{"compound": "LaCN₂F", "space_group": "P2₁/m", "method": "HSE06", "cell volume V (10 atoms) [Å³]": 135.1}
{"compound": "tetragonal TiPbO₃", "space_group": "P4mm", "method": "MACE-MPA-0+D3(BJ) (machine-learned potential)", "cell volume V (Z = 1) [Å³]": 67.32, "volume per atom [Å³]": 13.46}
{"compound": "yttrium hafnium nitride (YHf₃N₄)", "space_group": "P6₃/mmc", "method": "r²SCAN+SOC", "unit cell volume [Å³]": 195.5, "number of atoms in the cell": 16}
{"compound": "CdBaPBr", "space_group": "R3m", "method": "PET-MAD-S 1.6+D3(BJ) (machine-learned potential)", "unit cell volume (hexagonal axes, Z = 3) [Å³]": 358.6}
{"compound": "titanium vanadium silicide (TiVSi₄)", "space_group": "F222", "method": "PBEsol", "unit cell volume [Å³]": 316.0, "number of atoms in the cell": 24, "volume per atom [Å³]": 13.17}
{"compound": "IrPt5", "space_group": "C2/m", "method": "PBEsol", "unit-cell volume (Z = 2) [Å³]": 178.4, "volume per atom [Å³]": 14.87}
{"compound": "ZrNbO4", "space_group": "R-3m", "method": "PBEsol", "cell volume V (hexagonal axes) [Å³]": 188.4, "number of formula units Z": 3}
{"compound": "β-tin Ge", "space_group": "I41/amd", "method": "GFN1-xTB (tight binding)", "volume of the conventional unit cell (4 atoms) [Å³]": 76.86, "volume per atom [Å³]": 19.21}
{"compound": "D022 Al₃Zr", "method": "PET-OMat-S (machine-learned potential)", "conventional cell volume (8 atoms) [Å³]": 140.7}
{"compound": "Na4Mg(SCN)6", "space_group": "P-31c", "method": "r2SCAN", "unit cell volume [Å³]": 887.8, "number of formula units Z": 2, "volume per atom [Å³]": 19.30}
{"compound": "hafnium niobium cobalt silicide (HfNbCoSi₂)", "space_group": "C2/m", "method": "r2SCAN", "cell volume V (Z = 4) [Å³]": 294.1}
{"compound": "Ca4V2O9", "space_group": "P-3c1", "method": "r2SCAN", "cell volume V [Å³]": 373.5, "number of formula units Z": 2}
{"compound": "Li3Cr2PaTe6", "space_group": "C2/m", "method": "r²SCAN+rVV10", "unit cell volume (24 atoms) [Å³]": 608.4}
{"compound": "hafnium tungsten nitride (Hf₂WN₃)", "space_group": "I4/mmm", "method": "HISS", "volume of the conventional unit cell [Å³]": 132.7, "number of formula units Z": 2}
{"compound": "ZrPt8", "space_group": "C2/m", "method": "PBEsol", "unit-cell volume [Å³]": 277.9, "number of atoms in the cell": 18, "volume per atom [Å³]": 15.44}
{"compound": "Pt₃Ag₂Cu intermetallic", "space_group": "P3̄m1", "method": "PET-MAD-S 1.6 (machine-learned potential)", "unit cell volume [Å³]": 91.72, "number of formula units Z": 1}
{"compound": "Sc₄SbTe₂S₂", "space_group": "C2/m", "method": "r2SCAN", "conventional cell volume (Z = 2) [Å³]": 439.3, "volume per atom [Å³]": 24.41}
{"compound": "delafossite InCuO₂", "method": "vdW-DF2", "unit cell volume (hexagonal axes, Z = 3) [Å³]": 180.8}
{"compound": "TaIr₂ intermetallic", "space_group": "Pnma", "method": "LDA", "conventional cell volume (12 atoms) [Å³]": 178.0}
{"compound": "rock-salt LaSe", "space_group": "Fm3̄m", "method": "r2SCAN", "unit cell volume [Å³]": 227.8, "number of atoms in the cell": 8}
{"compound": "zinc gallium nitride (ZnGaN₂)", "space_group": "P3m1", "method": "r2SCAN", "unit cell volume (72 atoms) [Å³]": 883.4}
{"compound": "Xe", "space_group": "Im-3m", "method": "r²SCAN+D3(BJ)", "unit cell volume (2 atoms) [Å³]": 125.8}
{"compound": "indium bismuth oxide (InBiO₂)", "space_group": "P6₃/mmc", "method": "optB88-vdW", "unit-cell volume [Å³]": 138.0, "number of atoms in the cell": 8, "volume per atom [Å³]": 17.25}
{"compound": "Hf4ZrCN4", "space_group": "R3m", "method": "PBE", "cell volume V (hexagonal axes) [Å³]": 358.3, "number of formula units Z": 3}
{"compound": "NiAgAl₂ intermetallic", "space_group": "Imm2", "method": "PBEsol", "unit cell volume [Å³]": 113.2, "number of atoms in the cell": 8, "volume per atom [Å³]": 14.15}
{"compound": "yttrium lutetium gallium telluride (YLuGa₂Te₆)", "space_group": "Cm", "method": "r²SCAN+D3(BJ)-ATM", "cell volume V (20 atoms) [Å³]": 673.7}
{"compound": "CaRh₃Sn₂ intermetallic", "space_group": "P6/mmm", "method": "PET-MAD-S 1.6 (machine-learned potential)", "unit cell volume (Z = 1) [Å³]": 119.3}
{"compound": "NiCuAl₆ intermetallic", "space_group": "P6̄m2", "method": "LDA", "cell volume [Å³]": 116.2, "number of formula units Z": 1, "volume per atom [Å³]": 14.52}
{"compound": "barium calcium oxide (BaCa₂O₃)", "space_group": "Immm", "method": "rigid-ion Morse (force field)", "unit cell volume [Å³]": 203.4, "number of atoms in the cell": 12}
{"compound": "yttrium tungsten oxide (YWO₄)", "space_group": "P1̄", "method": "r²SCANh", "volume of the unit cell [Å³]": 156.2, "number of atoms in the cell": 12}
{"compound": "iron nickel arsenide (FeNi₅As)", "space_group": "P4/mmm", "method": "PBEsol", "unit-cell volume [Å³]": 81.76, "number of formula units Z": 1, "volume per atom [Å³]": 11.68}
{"compound": "AlSrSbTe₄", "space_group": "P2₁/m", "method": "r2SCAN", "cell volume (Z = 2) [Å³]": 515.6}